First-principles data

crystal, space group, method, result
Be2Si3CN4, "Cmc21, #36", hybrid DFT (HSE06), unit cell volume 346.8 Å³; number of atoms in the cell 40
InGaAl2P4, "P-42m, #111", DFT-PBEsol, unit cell volume 172.0 Å³; number of formula units Z 1
MoRuGe4, Cm, hybrid DFT (HSE06), unit cell volume 190.9 Å³; number of atoms in the cell 12; volume per atom 15.91 Å³
ScCuZn, Cmcm, DFT-PBEsol, unit cell volume (12 atoms) 187.9 Å³
ZrRuBi, F-43m, r2SCAN+rVV10, unit cell volume 262.6 Å³; number of formula units Z 4; volume per atom 21.88 Å³
HfZrTa2O8, "I-4, #82", DFT-PBEsol, unit cell volume 258.7 Å³; number of formula units Z 2
MgMn2O8, "P-3m1, #164", rVV10, unit cell volume (11 atoms) 151.0 Å³
YAuSn, "P63mc, #186", DFT (r2SCAN), unit cell volume 141.3 Å³; number of formula units Z 2
Zr6Si2Al, "P-62m, #189", DFT (LDA), unit cell volume (Z = 1) 172.6 Å³; volume per atom 19.18 Å³
γ''-NbNi3, I4/mmm, SevenNet-l3i5 (machine-learned potential), unit cell volume 99.37 Å³; number of formula units Z 2
Sc2Ge2S5, "P-3m1, #164", rev-vdW-DF2, unit cell volume (Z = 1) 186.0 Å³; volume per atom 20.66 Å³
W2NbAl, "P42/mmc, #131", TM, unit cell volume (8 atoms) 126.7 Å³; volume per atom 15.83 Å³
TiNbC2, P4/mmm, DFT-PBEsol, unit cell volume (4 atoms) 41.99 Å³; volume per atom 10.50 Å³
Li2MgBrCl3, "Amm2, #38", hybrid DFT (HSE06), unit cell volume (14 atoms) 288.7 Å³; volume per atom 20.62 Å³
CrB2, "R-3m, #166", DFT (r2SCAN), "unit cell volume (hexagonal axes, Z = 6) 139.5 Å³; volume per atom 7.750 Å³"
MoCu2Al, "P4mm, #99", MACE-MPA-0 (machine-learned potential), unit cell volume (Z = 1) 53.74 Å³; volume per atom 13.44 Å³
MgCu2Zn3, "P6/mmm, #191", HISS+SOC, unit cell volume 91.62 Å³; number of formula units Z 1; volume per atom 15.27 Å³
RhAsO4, "Cmmm, #65", PET-OMat-S (machine-learned potential), unit cell volume (12 atoms) 124.4 Å³; volume per atom 10.36 Å³
Y3AlGe3, Cmcm, DFT (r2SCAN), unit cell volume (Z = 4) 607.0 Å³
Rb2ThBr2I4, C2/m, DFT (r2SCAN), unit cell volume 813.0 Å³; number of atoms in the cell 18
Xe, P63/mmc, HSE06+D3, unit cell volume (2 atoms) 144.0 Å³
Zr4GaSi, I422, DFT (r2SCAN), unit cell volume 238.7 Å³; number of formula units Z 2
SnNbAsO6, P312, HISS, unit cell volume 103.7 Å³; number of atoms in the cell 9; volume per atom 11.52 Å³
MoW2S9, "Cmmm, #65", DFT-PBEsol, unit cell volume 654.5 Å³; number of formula units Z 2
Zr2TiVSi4, "Pmm2, #25", MACE-MPA-0 (machine-learned potential), unit cell volume 130.1 Å³; number of formula units Z 1
WSeTe, "P63mc, #186", MACE-MPA-0+D3(BJ) (machine-learned potential), unit cell volume (Z = 2) 134.5 Å³; volume per atom 22.42 Å³
AgAu3Sn4Sb4, "P-43m, #215", AM05, unit cell volume 304.9 Å³; number of atoms in the cell 12
Mg4CoPt3Sb4, P-43m, r2SCAN-L, unit cell volume 242.9 Å³; number of formula units Z 1
HfW2N3, "P-3m1, #164", PET-OMAD-S (machine-learned potential), unit cell volume (6 atoms) 62.42 Å³
Cd4HgSeTe4, "I-4, #82", Stillinger-Weber (force field), unit cell volume 651.6 Å³; number of formula units Z 2; volume per atom 32.58 Å³
Ir10CoNi, "I4/mmm, #139", DFT (r2SCAN), unit cell volume (Z = 2) 328.9 Å³
AlInCu, Ima2, MACE-MPA-0 (machine-learned potential), unit cell volume 210.1 Å³; number of atoms in the cell 12